At the r2SCAN meta-GGA level, MgIrCuZn (space group F-43m) shows a unscreened plasma energy of free electrons of 6.69 eV, a lowest plasmon of 14.19 eV, a plasmonic quality −ε1/ε2 at 633 nm of 0.68, a sunlight absorbed by an opaque piece of 30 %, a daylight through a 10 nm film of 32 % and a mean interband ε2 from 800 to 2500 nm of 30. At the r2SCAN meta-GGA level, Sc$_{12}$Pt$_6$Bi (space group #204) shows a unscreened plasma energy of free electrons of 1.63 eV, a lowest plasmon of 12.68 eV, a sunlight absorbed by an opaque piece of 46 %, a daylight through a 10 nm film of 26 % and a mean interband ε2 from 800 to 2500 nm of 35. According to r2SCAN meta-GGA, Ti$_5$Ru$_4$Cu (space group #123) has a unscreened plasma energy of free electrons of 3.62 eV, a least unscreened plasma energy over polarisations of 2.96 eV, a lowest plasmon of 11.57 eV, a sunlight absorbed by an opaque piece of 44 %, a daylight through a 10 nm film of 14 % and a width of hyperbolic range of 0.00 eV. According to r2SCAN meta-GGA, ThRu3Si2 (space group P6/mmm) has a unscreened plasma energy of free electrons of 4.68 eV, a least unscreened plasma energy over polarisations of 2.59 eV, a lowest plasmon of 17.42 eV, a sunlight absorbed by an opaque piece of 41 %, a daylight through a 10 nm film of 24 % and a width of hyperbolic range of 0.00 eV.